r2SCAN+rVV10 gives rhombohedral GaAlSb2 (R3m) a mean electron effective mass of 0.07 m_e.
r2SCAN predicts that Sc2PtAuGe2 (P3m1) has a unscreened plasma energy of free electrons of 3.77 eV, a least unscreened plasma energy over polarisations of 3.38 eV, a lowest plasmon of 15.30 eV, a sunlight absorbed by an opaque piece of 52 %, a daylight through a 10 nm film of 21 % and a width of hyperbolic range of 0.00 eV.
r2SCAN+rVV10 gives the tetragonal Ba2O (100) surface (P4/nmm) (top layer Ba2O, then Ba2O) a tensile surface stress averaged over directions of 0.8 N/m.
r2SCAN predicts that orthorhombic La2PtSn (Amm2) has a plasma frequency of 2.64 eV, a rms Fermi velocity of 4.43 ×10⁵ m/s, a resistivity times mean free path of 34.0 ×10⁻¹⁶ Ω m², a lowest plasma frequency of 1.50 eV, a highest plasma frequency of 3.42 eV and a resistivity times mean free path along best axis of 21.9 ×10⁻¹⁶ Ω m².
WC gives orthorhombic Ti7CoCu8 (Pmm2) (uniaxial ε_[001] = +3%, ε⊥ = 0) a density of states within about 0.4 eV of the Fermi level of 0.690 states/eV per atom.
r2SCAN with HSE06 band edges gives a vacant nitrogen site (VN) in monoclinic GaAl2N3 (Cm) (site 2a: 0.85 0 0.82) (remark: further charges may be stable) an emission width at 300 K (hole capture at charge 0) of 0.56 eV.
r2SCAN+rVV10 predicts that AuIn2Se4 (I-4) has an absorption of a small sphere in water (400 to 700 nm) of 6.6 μm²/μm³ and an absorption of a small sphere in water (700 to 1350 nm) of 12 μm²/μm³.
r2SCAN gives orthorhombic RuIr (Pmma) a mean Bader basin volume (Ru) of 12.8 Å³ and a mean Bader basin volume (Ir) of 14.9 Å³.
r2SCAN gives trigonal La2Pt4InSn (P-3m1) a reflectance (450 nm) of 42 %, a reflectance (550 nm) of 39 %, a reflectance (633 nm) of 53 % and a reflectance (650 nm) of 56 %.
r2SCAN+U predicts that triclinic Li4FeW2SbO12 (P1) has an energy above hull of 42 meV/atom and a density of 6.30 g/cm³.
DD-RSH-CAM predicts that a tin antisite on the strontium site (SnSr) in orthorhombic SrSnO3 (Pnma) (remark: further charges may be stable) has a transition level above valence band (+2/0) of 3.25 eV and a transition level below conduction band (+2/0) of 1.60 eV.
r2SCAN predicts that tetragonal YCo4Sn2Ge4 (I-42m) has a field gradient Vzz (Y) of 4.89 ×10²¹ V/m², a field gradient's asymmetry (Y) of 0.00, a field gradient Vzz (Co) of -2.61 ×10²¹ V/m², a field gradient's asymmetry (Co) of 0.46, a quadrupole coupling size (Co) of 26.6 MHz and a highest NQR line (Co) of 5.57 MHz.
r2SCAN+rVV10 predicts that Er(OH)Se (P21/m) (remark: 4f moments left out) has a net magnetic moment of 0.00 μB/atom.
r2SCAN+rVV10 shifted to the HSE06 gap predicts that TlAgTiBr6 (P312) has a theoretical onset above band gap of 0.22 eV, an onset of direct absorption at 10 per μm of 1.95 eV, a direct absorption at 589 nm of 21 per μm and an efficiency of an ideal solar cell 0.5 μm thick by direct absorption of 22.3 %.
r2SCAN with HSE06 band edges predicts that a tellurium antisite on the potassium site (TeK) in trigonal K2TeO3 (P-3) (at (0, 0, 0.5) on the 1b Wyckoff position) has a unpaired electrons (charge +3) of 0.00, a unpaired electrons (charge +1) of 0.00, a unpaired electrons (charge -1) of 0.00, a unpaired electrons (charge -2) of 1 and a unpaired electrons (charge -3) of 0.00.
r2SCAN predicts that tetragonal Zr3Ag2Zn (P4/mmm) has a site moments (Ag) of 0.05 μB.
optB86b-vdW predicts that rhombohedral NbTeSe (R3m) has a formation energy of -0.65 eV/atom.
r2SCAN predicts that monoclinic InTaO3 (C2/m) (remark: has imaginary modes; without LO-TO splitting) has a highest zone-center phonon frequency of 925 cm-1.
r2SCAN predicts that monoclinic Ca2MgWO6 (C2/m) has a quadrupole coupling size (Mg) of 2.10 MHz, a highest NQR line (Mg) of 0.558 MHz, a field gradient Vzz (W) of 4.30 ×10²¹ V/m² and a field gradient's asymmetry (W) of 0.94.
r2SCAN gives Pd2CuZn3Al3 (P-62m) a plasma frequency of 6.00 eV, a rms Fermi velocity of 8.79 ×10⁵ m/s, a resistivity times mean free path of 14.0 ×10⁻¹⁶ Ω m², a lowest plasma frequency of 4.89 eV, a highest plasma frequency of 6.49 eV and a resistivity times mean free path along best axis of 12.9 ×10⁻¹⁶ Ω m².
r2SCAN predicts that monoclinic SnGe2O6 (C2/c) has an electrons per atom (filled shells, Ge 4p) of 1.0, a band centre from the valence band top (filled shells, Ge 4p) of -3.92 eV, an electrons per atom (filled shells, O 2p) of 5.0 and a band centre from the valence band top (filled shells, O 2p) of -2.19 eV.
r2SCAN+rVV10 gives orthorhombic Sc3P2 (Pnma) a width of the hyperbolic range of photon energy of 0.00 eV, a chroma C* of 9, a lightness L* of 61, a redness a* of 4, a yellowness b* of -9 and a least plasma energy over polarisations of 1.38 eV.
r2SCAN predicts that tetragonal Fr3YF6 (I4/m) has a mean electronic relative permittivity of 2.280, a long-wavelength refractive index (mean over directions) of 1.510 and a birefringence (extraordinary less ordinary index) of 0.012.
r2SCAN predicts that the silicon-arsenic pair (SiC–AsSi) in 4H-SiC (remark: As_Si–Si_C can rearrange into a lower defect) has a metastable transition level above valence band (0/-1) of 2.64 eV.
PBEsol predicts that TiSi2-type TiGe2 has a theoretical band gap of 0.00 eV. Experimentally, it has a band gap of 0 eV (metallic, no gap).
r2SCAN+rVV10 and r2SCAN gives tetragonal SnSiSe4 (P-42c) (remark: signs depend on the cell's orientation) a piezoelectric stress coefficient (e14) of 0.08 C/m² and a piezoelectric stress coefficient (e36) of 0.11 C/m².
r2SCAN gives tetragonal Y2ScIn2 (P4/mbm) (remark: metallic, and in good metals electrons carry most of the heat) a bulk over shear modulus of 1.41, a longitudinal sound speed of 4.75 km/s, a transverse sound speed of 2.87 km/s, a mean sound speed of 3.17 km/s, a Debye temperature of 313 K and a minimum lattice thermal conductivity of 0.64 W/(m K).
r2SCAN with HSE06 band edges gives Ti vacancy in MgTi2O2(PO4)2 (P21/c) a zero phonon line (electron capture at charge -1) of 2.54 eV and a relaxation energy (electron capture at charge -1) of 2.50 eV.
r2SCAN+rVV10 predicts that monoclinic Pd2VSe3 (P2_1/m) has a mean Bader charge (Pd) of -0.03 e, a mean Bader charge (V) of 1.35 e and a mean Bader charge (Se) of -0.43 e.
r2SCAN predicts that the cubic Sr3Nb4O12 (211) surface (Im-3) (top layer 2 O (out of 3 O), then SrNb2O2 and, on the other side, top layer O (out of 3 O), then O) has a mean surface energy of 1.55 J/m² and a mean tensile surface stress averaged over directions of -0.5 N/m.
r2SCAN predicts that monoclinic Ti4Cu2In5 (P2/m) has a bulk modulus of 100 GPa.
r2SCAN predicts that orthorhombic TiNbAuZn (Pmmm) has a unscreened plasma energy of free electrons of 4.73 eV, a least unscreened plasma energy over polarisations of 4.43 eV, a lowest plasmon of 4.83 eV, a width of clear window above plasmon of 0.00 eV, a plasmonic quality −ε1/ε2 at 633 nm of 0.18 and a sunlight absorbed by an opaque piece of 37 %.